First-principles data

Task: estimate the r²SCAN+rVV10 with HSE06 band edges result for a N monovacancy (V_N) in C15H15NO8 in P-1.
Answer: acceptor ionization energy (0/-1) 2.92 eV and Ec − ε(0/-1) 0.35 eV

Q: What does r²SCAN+rVV10 with HSE06 band edges give for a Sb monovacancy (V_Sb) in Sb2Se3 in C2/m (Wyckoff site 4i, x = 0.11, y = 0, z = 0.45)?
A: The ε(+1/-3) − Ev is 0.20 eV and the Ec − ε(+1/-3) is 0.63 eV.

Task: estimate the HSE06 hybrid DFT result for Cd vacancy in MgCd3Se4 in P-43m (remark: further charges may be stable).
Answer: ε(+2/0) − Ev 0.64 eV, Ec − ε(+2/0) 1.40 eV, ε(0/-2) − Ev 0.96 eV and Ec − ε(0/-2) 1.07 eV

Task: estimate the HSE06 hybrid DFT result for interstitial H in LaGaOS2 in Pbcm.
Answer: ε(+1/-1) − Ev 2.05 eV and Ec − ε(+1/-1) 0.99 eV

Task: estimate the r²SCAN+rVV10 with HSE06 band edges result for an Al monovacancy (V_Al) in Ba2AlSbSe5 in Cmc21 (remark: further charges may be stable).
Answer: ε(+1/-2) − Ev 0.59 eV, Ec − ε(+1/-2) 1.33 eV, ε(-2/-3) − Ev 0.69 eV and Ec − ε(-2/-3) 1.23 eV

Task: estimate the r²SCAN with HSE06 band edges result for the O self-interstitial (O_i) in Mg2Ti3O8 in P63mc (remark: further charges may be stable).
Answer: ε(+3/+1) − Ev 1.26 eV, Ec − ε(+3/+1) 3.13 eV, ε(+1/0) − Ev 1.65 eV and donor ionization energy (+1/0) 2.74 eV

Q: What does DD-RSH-CAM give for a Mg monovacancy (V_Mg) in Mg2Si2As3P in C2 (remark: further charges may be stable)?
A: The ε(-1/-2) − Ev is 0.93 eV and the Ec − ε(-1/-2) is 1.03 eV.

Q: What does r²SCAN+rVV10 with HSE06 band edges give for a Se monovacancy (V_Se) in Ga2TeSe2 in I41md?
A: The ε(+2/0) − Ev is 0.30 eV, the Ec − ε(+2/0) is 2.22 eV, the acceptor ionization energy (0/-1) is 1.64 eV, the Ec − ε(0/-1) is 0.88 eV, the ε(-1/-2) − Ev is 1.73 eV and the Ec − ε(-1/-2) is 0.80 eV.

Task: estimate the r²SCAN with HSE06 band edges result for an O monovacancy (V_O) in Ga7AlO12 in P-1 (Wyckoff site 2i, x = 0.45, y = 0.22, z = 0.44) (remark: further charges may be stable).
Answer: ε(+2/0) − Ev 2.85 eV and Ec − ε(+2/0) 1.53 eV

Q: What does r²SCAN+rVV10 with HSE06 band edges give for Se-site N (N_Se) in CuGaTeSe in Cc?
A: The acceptor ionization energy (0/-1) is 0.04 eV and the Ec − ε(0/-1) is 1.32 eV.

Task: estimate the HSE06 hybrid DFT result for Pb on Bi's site in Bi2W2O9 in Pbcn.
Answer: ε(+1/-1) − Ev 1.11 eV and Ec − ε(+1/-1) 2.46 eV

Q: What does HSE06 hybrid DFT give for O-site Cl (Cl_O) in MgTi2O2(PO4)2 in P21/c (Wyck. 4e, frac. coords [0.23, 0.16, 1.0]) (remark: further charges may be stable)?
A: The ε(+1/0) − Ev is 3.68 eV and the donor ionization energy (+1/0) is 1.39 eV.

Task: estimate the HSE06 hybrid DFT result for a Bi antisite on the vanadium site (Bi_V) in dreyerite (BiVO4) (remark: further charges may be stable).
Answer: ε(+3/+2) − Ev 0.49 eV, Ec − ε(+3/+2) 3.25 eV, ε(+2/+1) − Ev 0.70 eV, Ec − ε(+2/+1) 3.04 eV, ε(+1/0) − Ev 0.87 eV and donor ionization energy (+1/0) 2.87 eV

Task: estimate the r²SCAN with HSE06 band edges result for Sn on In's site in CaIn2S4 in Cccm.
Answer: ε(+1/0) − Ev 2.20 eV, donor ionization energy (+1/0) 0.91 eV, acceptor ionization energy (0/-1) 2.26 eV and Ec − ε(0/-1) 0.85 eV

Task: estimate the r2SCAN meta-GGA result for a defect pair of H in an interstitial position and an O monovacancy (H_i–V_O) in InGaZnO4 in P2/m (ordered alloy structure) (remark: v_O–H_i(+3) may not be converged).
Answer: ε(+3/+1) − Ev 0.78 eV

Q: What does HSE06 hybrid DFT give for a N monovacancy (V_N) in C6H4N4O3Zn in P21/c (Wyck. 4e, frac. coords [0.36, 0.02, 0.89]) (remark: further charges may be stable)?
A: The ε(+1/0) − Ev is 3.39 eV and the donor ionization energy (+1/0) is 0.84 eV.

Task: estimate the HSE06 hybrid DFT result for As on La's site in amorphous La2O3 (mean over sites) (remark: this method failed its lab check; a learned potential made the glass).
Answer: ε(+2/+1) − Ev 3.40 eV, Ec − ε(+2/+1) 1.33 eV, ε(+1/0) − Ev 1.13 eV, donor ionization energy (+1/0) 3.61 eV, acceptor ionization energy (0/-1) 3.91 eV and Ec − ε(0/-1) 0.83 eV

Q: What does r²SCAN+rVV10 with HSE06 band edges give for K on Cs's site in CsOH·3H2O in P21/c?
A: The ε(+1/0) − Ev is 1.90 eV and the donor ionization energy (+1/0) is 4.61 eV.

Q: What does r2SCAN meta-GGA give for Ge-site Ga (Ga_Ge) in GeO2 glass (site average) (remark: the same calculation in HSE06 failed its lab check; a learned potential made the glass)?
A: The acceptor ionization energy (0/-1) is 0.89 eV.

Q: What does r²SCAN+rVV10 with HSE06 band edges give for Si-site P (P_Si) in GeSiS3 in P21/c?
A: The ε(+1/-1) − Ev is 1.60 eV and the Ec − ε(+1/-1) is 1.30 eV.

Q: What does r²SCAN with HSE06 band edges give for vanadium-site Mo (Mo_V) in Ba2VN3 in Cmce (remark: further charges may be stable)?
A: The ε(+1/0) − Ev is 2.28 eV and the donor ionization energy (+1/0) is 0.12 eV.

Task: estimate the DD-RSH-CAM result for a Br monovacancy (V_Br) in C15H12Br2N2O3 in Cc.
Answer: acceptor ionization energy (0/-1) 3.69 eV and Ec − ε(0/-1) 0.86 eV

Q: What does HSE06 hybrid DFT give for W on Te's site in amorphous TeO2 (mean over sites) (remark: this method failed its lab check; a learned potential made the glass)?
A: The ε(+2/+1) − Ev is 2.79 eV and the Ec − ε(+2/+1) is 1.13 eV.

Task: estimate the HSE06 hybrid DFT result for Hg vacancy in Hg2GeO4 in Fddd (remark: further charges may be stable).
Answer: ε(+1/0) − Ev 0.78 eV, donor ionization energy (+1/0) 1.51 eV, ε(0/-2) − Ev 1.11 eV and Ec − ε(0/-2) 1.18 eV